DFT results

| compound | space group | system | theory | remark | result | experiment |
|---|---|---|---|---|---|---|
| AlTaNi2 | No. 123 | - | PBEsol+DMFT | - | electronic heat capacity coefficient 6.680 mJ/(mol K²) | AlTaNi2 (Heusler, Fm-3m): Sommerfeld coefficient 10.008 mJ/(mol K²) |
| La12Ni6Ru | Im-3 | double counting: fixed, bands: pbesol, kelvin: 600 | PBEsol+DMFT at 600 K with a fixed double counting | - | proportion of states on the magnetic ions at the poorer edge of the DMFT band gap, defined as 0 if the gap is absent or set by a broad band 0.00 %; electronic heat capacity coefficient by DMFT 34 mJ/(mol K²) | - |
| amorphous Al–Si–Zr–O (23 at.% Al, 10.4 at.% Si, 3.7 at.% Zr and 62.8 at.% O) | - | - | r2SCAN+rVV10 | a learned potential made the glass | S_vib at T = 300 K 1.68 k_B per atom; E_ZPE 92.7 meV atom⁻¹ | - |
| IrNiSi | No. 216 | (110) slab, thickness t = 3.8 Å | PBEsol+DMFT | - | electronic heat capacity coefficient 13.539 mJ/(mol K²) | - |
| MoTa glass (atomic ratio Mo:Ta = 59:41) | - | - | r2SCAN | a learned potential made the glass | density of states at the Fermi level 0.83 per eV per atom; Sommerfeld parameter γ without mass enhancement 2.4 ×10⁻⁴ k_B/K per atom | - |
| Ta2FeCoNi4 | No. 65 | - | PBEsol+DMFT | - | electronic heat capacity coefficient 55.320 mJ/(mol K²) | - |
| Ca3AlO | No. 221 | - | r2SCAN | - | lowest q = 0 optical phonon frequency ν_opt (minus sign if imaginary) 148.3 1/cm; mean coefficient of linear thermal expansion at T = 300 K 14.61 ppm/°C; Grüneisen parameter at 300 K 1.396; C_p at 300 K 118.80 J/(mol K); S(298.15 K) 146.10 J/(mol K) | - |
| TaPt | Pmma | - | r2SCAN | - | lowest q = 0 optical phonon frequency ν_opt (minus sign if imaginary) 56.22 1/cm; mean coefficient of linear thermal expansion at T = 300 K 7.798 ppm/°C; Grüneisen parameter at 300 K 2.458; C_p at 300 K 50.16 J/(mol K); S(298.15 K) 78.44 J/(mol K) | - |
| SrMnGe2 | P21/m | - | r2SCAN | - | distance to the convex hull 84 meV atom⁻¹; cohesive energy E_c 3.65 eV atom⁻¹; density of states at the Fermi level 0.33 per eV per atom; Sommerfeld constant without mass enhancement 3.08 mJ/(mol K²); calculated density 5.35 g/cc | - |
| Ni2PdP | No. 63 | - | r2SCAN | - | distance to the convex hull 0.0 meV atom⁻¹; cohesive energy E_c 4.68 eV atom⁻¹; density of states at the Fermi level 0.41 per eV per atom; Sommerfeld constant without mass enhancement 3.88 mJ/(mol K²); calculated density 8.94 g/cc | - |
| Ni2Zn5 | No. 127 | - | r2SCAN | - | distance to the convex hull 43 meV atom⁻¹; cohesive energy E_c 2.55 eV atom⁻¹; density of states at the Fermi level 0.37 per eV per atom; Sommerfeld constant without mass enhancement 6.02 mJ/(mol K²); calculated density 8.04 g/cc | - |
| Ag9In4 with Sb substituted for 2 of the 16 In atoms | - | - | r2SCAN | - | (V_compound − V_elements)/V_elements -6.02 %; heat of formation -0.0311 eV/atom; energy relative to competing phases 0.030 eV/atom | - |